| crystal | space group | functional | remark | result |
|---|---|---|---|---|
| tetragonal cerium iron germanide CeFeGe₃ | I4mm, No. 107 | DFT-r2SCAN | - | net moment m per formula unit 0.11 Bohr magnetons |
| cubic quadruple perovskite PrMn₇O₁₂ | - | DFT-r2SCAN | 4f moments left out | net moment per formula unit 28.0 μB |
| SrHg3B4O10 | P1 | DFT-r2SCAN | - | total magnetic moment 0.00 μB per formula unit |
| tetragonal intermetallic YZn₁₂ | I4/mmm, No. 139 | DFT-r2SCAN | - | magnetic moment 0.00 μB/formula unit |
| cubic intermetallic Mg₃Al₂ | P4₁32, No. 213 | DFT-r2SCAN | - | magnetic moment 0.00 μB/formula unit |
| triclinic lanthanum iron tin oxide LaFeSnO₅ | P1̄, No. 2 | r2SCAN+U+rVV10 | - | net moment per formula unit 0.00 μB |
| tetragonal tungsten germanide WGe | P4/mmm, No. 123 | DFT-r2SCAN | - | total magnetic moment 0.00 μB/formula unit |
| CuZn2Al | R-3m | DFT-r2SCAN | - | net magnetic moment 0.00 μB per formula unit |
| hexagonal gold iodide AuI | P6̄m2, No. 187 | DFT-r2SCAN | - | net magnetic moment 0.00 μB per formula unit |
| hexagonal Mo₃Te₆Br | P6̄2m, No. 189 | r2SCAN+rVV10 | - | net magnetic moment 0.00 μB per formula unit |
| orthorhombic PaO₂Br | Cmcm, No. 63 | DFT-r2SCAN | - | magnetic moment per formula unit 0.00 μB |
| tetragonal intermetallic SrAu₂Al₂ | P4/nmm, No. 129 | DFT-r2SCAN | - | net magnetic moment 0.00 μB per formula unit |
| Li6Ca3MgP2N8 | P1 | DFT-r2SCAN | - | total spin moment per formula unit 0.00 μB |
| orthorhombic intermetallic Sr₂Pd₂Sn | Fdd2, No. 43 | r2SCAN+rVV10 | - | total magnetic moment 0.00 μB/formula unit |
| L10 FeNi | P4/mmm | PBEsol+SOC | - | total magnetic moment 3.20 μB per formula unit |
| rhombohedral sodium lithium tungsten oxide Na₃LiW₂O₈ | R3̄m, No. 166 | DFT-HSE06 | - | total spin moment per formula unit 0.00 μB |
| trigonal BPO₄NH₃ | P3, No. 143 | r2SCAN+D4 | - | total spin moment 0.00 μB/formula unit |
| hexagonal intermetallic ZrZn₃ | P6₃/mmc, No. 194 | DFT-r2SCAN | - | net magnetic moment 0.00 μB/formula unit |
| Sr2MoO5 | P4mm | DFT-r2SCAN | - | total spin moment 0.00 μB/formula unit |
| cubic SiAsH | P2₁3, No. 198 | r2SCAN+rVV10 | - | total magnetic moment 0.00 μB per formula unit |
| orthorhombic intermetallic Cu₂Fe₅Pd | Imm2, No. 44 | HISS | another spin order may be lower | magnetic moment per formula unit 15.83 μB |
| trigonal lanthanum thorium carbide La₂ThC₂ | P3̄m1, No. 164 | r2SCAN+rVV10 | - | total magnetic moment 0.00 μB per formula unit |
| rhombohedral CdGa₄Sb₄Se | R3m, No. 160 | r2SCAN+rVV10 | - | magnetic moment per formula unit 0.00 μB |
| orthorhombic yttrium silicide Y₃Si | Pnma, No. 62 | DFT-r2SCAN | the magnetic order is undecided | total magnetic moment per formula unit 1.10 μB |